Simulation summary

When ScMgIn [P-62m] is calculated with r²SCAN+rVV10, the bulk resistivity times mean free path, ρ_0λ is 64.8 10⁻¹⁶ Ω m², the minimum ρλ over the transport axes is 42.5 10⁻¹⁶ Ω m², the resistivity scaling figure of merit ρ_0 × λ (worst axis) is 88.0 10⁻¹⁶ Ω m² and the degree of current spin polarization (negative when minority-spin dominated) is 0.00 %.